Within r2SCAN, ScFe4Si2 [Pnnm] is found to have a mean atoms-in-molecules (AIM) basin volume for Sc of 10.7 Å^3, a mean atoms-in-molecules (AIM) basin volume for Fe of 12.5 Å^3 and a mean atoms-in-molecules (AIM) basin volume for Si of 15.9 Å^3.
triclinic Na₂AgICl₆ [P1, #1] was studied in r2SCAN+rVV10, where its mean atoms-in-molecules (AIM) basin volume for Na equals 9.8 Å^3, its mean atoms-in-molecules (AIM) basin volume for Ag equals 19.4 Å^3, its mean atoms-in-molecules (AIM) basin volume for I equals 28.3 Å^3 and its mean atoms-in-molecules (AIM) basin volume for Cl equals 33.0 Å^3.
Within r2SCAN, Zr2VNi9 [P4/mmm] is found to have a mean atoms-in-molecules (AIM) basin volume for Zr of 11.9 Å^3, a mean atoms-in-molecules (AIM) basin volume for V of 9.6 Å^3 and a mean atoms-in-molecules (AIM) basin volume for Ni of 12.6 Å^3.
Ca3Cu4Zn4 [I-43m] was studied in r2SCAN, where its mean atoms-in-molecules (AIM) basin volume for Ca equals 15.2 Å^3, its mean atoms-in-molecules (AIM) basin volume for Cu equals 17.6 Å^3 and its mean atoms-in-molecules (AIM) basin volume for Zn equals 23.0 Å^3.
hexagonal ThCu₂In [P6₃/mmc, #194] was studied in r2SCAN, where its mean atoms-in-molecules (AIM) basin volume for Th equals 23.0 Å^3, its mean atoms-in-molecules (AIM) basin volume for Cu equals 16.8 Å^3 and its mean atoms-in-molecules (AIM) basin volume for In equals 23.1 Å^3.
Within r2SCAN+rVV10, triclinic CuIBr₃ [P1̄, #2] is found to have a mean atoms-in-molecules (AIM) basin volume for Cu of 14.3 Å^3, a mean atoms-in-molecules (AIM) basin volume for I of 42.5 Å^3 and a mean atoms-in-molecules (AIM) basin volume for Br of 34.8 Å^3.
monoclinic Ca₂ScZrAs₄ [P2/m, #10] was studied in r2SCAN, where its mean atoms-in-molecules (AIM) basin volume for Ca equals 13.8 Å^3, its mean atoms-in-molecules (AIM) basin volume for Sc equals 11.3 Å^3, its mean atoms-in-molecules (AIM) basin volume for Zr equals 14.5 Å^3 and its mean atoms-in-molecules (AIM) basin volume for As equals 33.1 Å^3.
orthorhombic Ce₂NHCl₂ [Ibam, #72] was studied in r2SCAN, where its mean atoms-in-molecules (AIM) basin volume for Ce equals 19.8 Å^3, its mean atoms-in-molecules (AIM) basin volume for N equals 13.7 Å^3, its mean atoms-in-molecules (AIM) basin volume for H equals 9.5 Å^3 and its mean atoms-in-molecules (AIM) basin volume for Cl equals 26.5 Å^3.
Within r2SCAN+rVV10, Cs2CoCrS4 [Fddd] is found to have a mean atoms-in-molecules (AIM) basin volume for Cs of 37.2 Å^3, a mean atoms-in-molecules (AIM) basin volume for Co of 12.4 Å^3, a mean atoms-in-molecules (AIM) basin volume for Cr of 10.3 Å^3 and a mean atoms-in-molecules (AIM) basin volume for S of 32.2 Å^3.
monoclinic NH₄BeF₃ [P2₁/c, #14] was studied in r2SCAN+rVV10, where its mean atoms-in-molecules (AIM) basin volume for N equals 15.9 Å^3, its mean atoms-in-molecules (AIM) basin volume for H equals 2.5 Å^3, its mean atoms-in-molecules (AIM) basin volume for Be equals 1.3 Å^3 and its mean atoms-in-molecules (AIM) basin volume for F equals 16.2 Å^3.
Within r2SCAN, orthorhombic NiPd₃Sb₂ [Cmc2₁, #36] is found to have a mean atoms-in-molecules (AIM) basin volume for Ni of 12.5 Å^3, a mean atoms-in-molecules (AIM) basin volume for Pd of 17.2 Å^3 and a mean atoms-in-molecules (AIM) basin volume for Sb of 18.4 Å^3.
Within r2SCAN, MgZr2In3 [Cmmm] is found to have a mean atoms-in-molecules (AIM) basin volume for Mg of 7.1 Å^3, a mean atoms-in-molecules (AIM) basin volume for Zr of 18.9 Å^3 and a mean atoms-in-molecules (AIM) basin volume for In of 28.6 Å^3.
Within r2SCAN+rVV10, C22H8F8 [P-1] is found to have a mean atoms-in-molecules (AIM) basin volume for C of 9.6 Å^3, a mean atoms-in-molecules (AIM) basin volume for H of 6.4 Å^3 and a mean atoms-in-molecules (AIM) basin volume for F of 14.7 Å^3.
Within r2SCAN, Y2MgAu4Si3 [P-4m2] is found to have a mean atoms-in-molecules (AIM) basin volume for Y of 15.9 Å^3, a mean atoms-in-molecules (AIM) basin volume for Mg of 5.7 Å^3, a mean atoms-in-molecules (AIM) basin volume for Au of 25.7 Å^3 and a mean atoms-in-molecules (AIM) basin volume for Si of 16.6 Å^3.
tetragonal Ti₅Ni₄Ir [P4/mmm, #123] was studied in r2SCAN, where its mean atoms-in-molecules (AIM) basin volume for Ti equals 10.0 Å^3, its mean atoms-in-molecules (AIM) basin volume for Ni equals 16.7 Å^3 and its mean atoms-in-molecules (AIM) basin volume for Ir equals 20.7 Å^3.
Within r2SCAN, La2Ni3IrGe4 [P-4m2] is found to have a mean atoms-in-molecules (AIM) basin volume for La of 20.3 Å^3, a mean atoms-in-molecules (AIM) basin volume for Ni of 14.4 Å^3, a mean atoms-in-molecules (AIM) basin volume for Ir of 21.8 Å^3 and a mean atoms-in-molecules (AIM) basin volume for Ge of 17.1 Å^3.
monoclinic Sr₂Pd₃Zn₂ [C2/m, #12] was studied in r2SCAN, where its mean atoms-in-molecules (AIM) basin volume for Sr equals 20.1 Å^3, its mean atoms-in-molecules (AIM) basin volume for Pd equals 24.9 Å^3 and its mean atoms-in-molecules (AIM) basin volume for Zn equals 17.6 Å^3.
TiNi12Si3 [P4/mmm] was studied in r2SCAN, where its mean atoms-in-molecules (AIM) basin volume for Ti equals 8.7 Å^3, its mean atoms-in-molecules (AIM) basin volume for Ni equals 10.8 Å^3 and its mean atoms-in-molecules (AIM) basin volume for Si equals 10.8 Å^3.
orthorhombic CaAuZn₂Ga [Imm2, #44] was studied in r2SCAN, where its mean atoms-in-molecules (AIM) basin volume for Ca equals 14.3 Å^3, its mean atoms-in-molecules (AIM) basin volume for Au equals 28.2 Å^3, its mean atoms-in-molecules (AIM) basin volume for Zn equals 17.8 Å^3 and its mean atoms-in-molecules (AIM) basin volume for Ga equals 18.8 Å^3.
orthorhombic La₅YAu₆ [Immm, #71] was studied in r2SCAN, where its mean atoms-in-molecules (AIM) basin volume for La equals 22.7 Å^3, its mean atoms-in-molecules (AIM) basin volume for Y equals 15.7 Å^3 and its mean atoms-in-molecules (AIM) basin volume for Au equals 30.7 Å^3.
Within r2SCAN, orthorhombic Ir₅AuZn₆ [Immm, #71] is found to have a mean atoms-in-molecules (AIM) basin volume for Ir of 17.9 Å^3, a mean atoms-in-molecules (AIM) basin volume for Au of 17.7 Å^3 and a mean atoms-in-molecules (AIM) basin volume for Zn of 9.7 Å^3.
Within r2SCAN+U, triclinic Mn₅Si₄O₁₄ [P1̄, #2] is found to have a mean atoms-in-molecules (AIM) basin volume for Mn of 10.8 Å^3, a mean atoms-in-molecules (AIM) basin volume for Si of 2.8 Å^3 and a mean atoms-in-molecules (AIM) basin volume for O of 15.6 Å^3.
Sr3Ga3SbSi2O14 [P321] was studied in r2SCAN, where its mean atoms-in-molecules (AIM) basin volume for Sr equals 17.2 Å^3, its mean atoms-in-molecules (AIM) basin volume for Ga equals 8.1 Å^3, its mean atoms-in-molecules (AIM) basin volume for Sb equals 8.7 Å^3, its mean atoms-in-molecules (AIM) basin volume for Si equals 2.9 Å^3 and its mean atoms-in-molecules (AIM) basin volume for O equals 15.2 Å^3.
tetragonal Ca₂NiPt₄Ge₃ [P4̄m2, #115] was studied in r2SCAN, where its mean atoms-in-molecules (AIM) basin volume for Ca equals 13.1 Å^3, its mean atoms-in-molecules (AIM) basin volume for Ni equals 13.3 Å^3, its mean atoms-in-molecules (AIM) basin volume for Pt equals 23.2 Å^3 and its mean atoms-in-molecules (AIM) basin volume for Ge equals 15.9 Å^3.
TiTa2Mo [P4/mmm] was studied in r2SCAN, where its mean atoms-in-molecules (AIM) basin volume for Ti equals 11.8 Å^3, its mean atoms-in-molecules (AIM) basin volume for Ta equals 19.3 Å^3 and its mean atoms-in-molecules (AIM) basin volume for Mo equals 18.1 Å^3.
Within r2SCAN, tetragonal SrNiAgGe₂ [I4̄m2, #119] is found to have a mean atoms-in-molecules (AIM) basin volume for Sr of 18.2 Å^3, a mean atoms-in-molecules (AIM) basin volume for Ni of 16.4 Å^3, a mean atoms-in-molecules (AIM) basin volume for Ag of 20.0 Å^3 and a mean atoms-in-molecules (AIM) basin volume for Ge of 21.4 Å^3.
Within r2SCAN+rVV10, monoclinic CsNaTiTe₃ [C2/c, #15] is found to have a mean atoms-in-molecules (AIM) basin volume for Cs of 40.8 Å^3, a mean atoms-in-molecules (AIM) basin volume for Na of 10.5 Å^3, a mean atoms-in-molecules (AIM) basin volume for Ti of 12.1 Å^3 and a mean atoms-in-molecules (AIM) basin volume for Te of 52.1 Å^3.
Within r2SCAN+U+rVV10, KAgFe2Cl8 [P-3m1] is found to have a mean atoms-in-molecules (AIM) basin volume for K of 22.7 Å^3, a mean atoms-in-molecules (AIM) basin volume for Ag of 18.9 Å^3, a mean atoms-in-molecules (AIM) basin volume for Fe of 11.2 Å^3 and a mean atoms-in-molecules (AIM) basin volume for Cl of 34.0 Å^3.
Within r2SCAN+rVV10, CsKCaBr4 [I4mm] is found to have a mean atoms-in-molecules (AIM) basin volume for Cs of 40.0 Å^3, a mean atoms-in-molecules (AIM) basin volume for K of 25.4 Å^3, a mean atoms-in-molecules (AIM) basin volume for Ca of 13.0 Å^3 and a mean atoms-in-molecules (AIM) basin volume for Br of 44.2 Å^3.
Within r2SCAN, cubic HfPdAgIn [F4̄3m, #216] is found to have a mean atoms-in-molecules (AIM) basin volume for Hf of 14.4 Å^3, a mean atoms-in-molecules (AIM) basin volume for Pd of 20.9 Å^3, a mean atoms-in-molecules (AIM) basin volume for Ag of 19.2 Å^3 and a mean atoms-in-molecules (AIM) basin volume for In of 18.2 Å^3.
orthorhombic Np₂Rh₃Ir₃ [Pmmm, #47] was studied in r2SCAN, where its mean atoms-in-molecules (AIM) basin volume for Np equals 16.0 Å^3, its mean atoms-in-molecules (AIM) basin volume for Rh equals 15.4 Å^3 and its mean atoms-in-molecules (AIM) basin volume for Ir equals 17.6 Å^3.
orthorhombic Tl₂AlF₅ [Cmcm, #63] was studied in r2SCAN, where its mean atoms-in-molecules (AIM) basin volume for Tl equals 28.8 Å^3, its mean atoms-in-molecules (AIM) basin volume for Al equals 3.0 Å^3 and its mean atoms-in-molecules (AIM) basin volume for F equals 14.3 Å^3.